Calculated properties

monoclinic Sr4AsSe2I (P2/m, #10) by r2SCAN+rVV10 => atomic volume 32 Å³ per atom